Calculated properties

compound, symmetry, functional, computed band-gap energy [eV], expt.
sodium tantalum oxide NaTaO3, #148, evGW0, 7.55, "NaTaO3 (perovskite, Pnma): band gap = 4.0 eV (approximate)"